We ran DFT (r2SCAN) on the (110) surface of ZrMoMn (Cmcm) (remark: on (110), with the saddle 0.03 eV below the gas) and found that its r2SCAN NH3(g) dissociative chemisorption barrier is 0.00 eV.